| Formula | Space group | Case | Functional | Remark | Result |
|---|---|---|---|---|---|
| magnesium boron nitride | P4/mmm, No. 123 | H_i defect, in the growth that favours it most | r²SCAN with HSE06 band edges | further charges may be stable | formation energy E_f of the defect with charge +1 for a Fermi level at the top of the valence band -0.22 eV; formation energy E_f of the defect with charge -1 for a Fermi level at the top of the valence band 1.77 eV |
| Cd1 Mg1 O2 | R-3m, No. 166 | Cd_i defect, in the growth that favours it most | r²SCAN with HSE06 band edges | further charges may be stable | formation energy E_f of the defect with charge 0 for a Fermi level at the top of the valence band 7.51 eV |
| wolframite-type gallium tantalate | - | Ta_Ga defect, in the growth that favours it most | r²SCAN with HSE06 band edges | - | formation energy E_f of the defect with charge +2 for a Fermi level at the top of the valence band -6.99 eV; formation energy E_f of the defect with charge 0 for a Fermi level at the top of the valence band 1.98 eV |
| BaWO4 | P21/c | C on O's site, site 4e at 0.22 0.73 0.55, in the growth that favours it most | r²SCAN with HSE06 band edges | further charges may be stable | formation energy E_f of the defect with charge 0 for a Fermi level at the top of the valence band 4.20 eV; formation energy E_f of the defect with charge -1 for a Fermi level at the top of the valence band 7.78 eV |
| Ge1 Si3 | P-4m2, No. 115 | Va_Ge defect, in the growth that favours it most | r²SCAN with HSE06 band edges | - | formation energy E_f of the defect with charge +1 for a Fermi level at the top of the valence band 4.09 eV; formation energy E_f of the defect with charge 0 for a Fermi level at the top of the valence band 3.78 eV; formation energy E_f of the defect with charge -1 for a Fermi level at the top of the valence band 4.49 eV; formation energy E_f of the defect with charge -2 for a Fermi level at the top of the valence band 5.47 eV; formation energy E_f of the defect with charge -3 for a Fermi level at the top of the valence band 7.18 eV |
| sodium arsenide | P63/mmc, No. 194 | S_As defect, in the growth that favours it most | r²SCAN with HSE06 band edges | further charges may be stable | formation energy E_f of the defect with charge +1 for a Fermi level at the top of the valence band -0.53 eV; formation energy E_f of the defect with charge 0 for a Fermi level at the top of the valence band 0.20 eV |
| Ga5As3S3 | Pmm2 | N on S's site, site 2h at 0.5 0.34 0.27, in the growth that favours it most | r²SCAN with HSE06 band edges | further charges may be stable | formation energy E_f of the defect with charge 0 for a Fermi level at the top of the valence band 2.65 eV; formation energy E_f of the defect with charge -1 for a Fermi level at the top of the valence band 2.70 eV |
| zinc-blende gallium arsenide | - | C_i defect, in the growth that favours it most | r²SCAN with HSE06 band edges | - | formation energy E_f of the defect with charge +2 for a Fermi level at the top of the valence band 4.56 eV; formation energy E_f of the defect with charge +1 for a Fermi level at the top of the valence band 4.49 eV; formation energy E_f of the defect with charge 0 for a Fermi level at the top of the valence band 4.84 eV; formation energy E_f of the defect with charge -1 for a Fermi level at the top of the valence band 6.18 eV; formation energy E_f of the defect with charge -2 for a Fermi level at the top of the valence band 7.68 eV |